Computed values

HfSn3O8 in P-42m by GGA-PBEsol → unit cell volume 135.2 Å³, number of atoms in the cell 12, volume per atom 11.26 Å³
spinel tricobalt tetrasulfide by GGA-PBE → unit cell volume (Z = 8) 806.4 Å³
In4Al4NAs7 in R3m by HSE06 → unit cell volume (hexagonal axes, 48 atoms) 1144 Å³
platinum monogermanide in R-3m by rev-vdW-DF2 → unit cell volume (hexagonal axes) 269.0 Å³, number of atoms in the cell 12, volume per atom 22.42 Å³